DFT results

Sc$_{2}$Mg$_{2}$Ag$_{2}$CdTl (P$\bar{4}$m2) / r2SCAN / energy above hull 2 meV/atom / cohesive energy 2.83 eV/atom / states at Fermi level 0.32 per eV per atom / unenhanced Sommerfeld coefficient 6.00 mJ/(mol K²) / density 6.90 g/cm³ / formation energy with spin-orbit coupling -0.296 eV/atom
NbRu3 (P63/mmc) / r2SCAN / energy above hull 56 meV/atom / cohesive energy 6.47 eV/atom / states at Fermi level 1.39 per eV per atom / unenhanced Sommerfeld coefficient 13.12 mJ/(mol K²) / density 11.32 g/cm³
Na$_{2}$Ag$_{3}$Br$_{8}$ (C2/m) / r2SCAN+rVV10 / energy above hull 54 meV/atom / cohesive energy 2.53 eV/atom / states at Fermi level 0.55 per eV per atom / unenhanced Sommerfeld coefficient 16.9 mJ/(mol K²) / density 4.50 g/cm³
Mg$_{3}$Pd$_{2}$Si (C2/m) / r2SCAN / energy above hull 110 meV/atom / cohesive energy 3.45 eV/atom / states at Fermi level 0.30 per eV per atom / unenhanced Sommerfeld coefficient 4.26 mJ/(mol K²) / density 4.94 g/cm³
Zr$_{2}$Ni$_{2}$Sn (P4$_{2}$/mnm) / r2SCAN / energy above hull 37 meV/atom / cohesive energy 5.39 eV/atom / states at Fermi level 0.54 per eV per atom / unenhanced Sommerfeld coefficient 6.40 mJ/(mol K²) / density 8.16 g/cm³ / formation energy with spin-orbit coupling -0.598 eV/atom
Ba$_{2}$La$_{4}$Bi$_{3}$N$_{2}$ (I4/mmm) / r2SCAN+rVV10 / energy above hull 81 meV/atom / cohesive energy 4.82 eV/atom / states at Fermi level 0.29 per eV per atom / unenhanced Sommerfeld coefficient 7.6 mJ/(mol K²) / density 7.04 g/cm³ / formation energy with spin-orbit coupling -1.297 eV/atom
Cs$_{2}$Pd$_{2}$NpS$_{4}$ (C2/m) / r2SCAN+rVV10 / energy above hull 60 meV/atom / cohesive energy 4.32 eV/atom / states at Fermi level 0.30 per eV per atom / unenhanced Sommerfeld coefficient 6.30 mJ/(mol K²) / density 6.06 g/cm³ / formation energy with spin-orbit coupling -1.237 eV/atom
Ti$_{2}$CrIr$_{5}$ (Pbam) / r2SCAN / energy above hull 3 meV/atom / cohesive energy 6.77 eV/atom / states at Fermi level 0.61 per eV per atom / unenhanced Sommerfeld coefficient 11.60 mJ/(mol K²) / density 16.1 g/cm³ / formation energy with spin-orbit coupling -0.703 eV/atom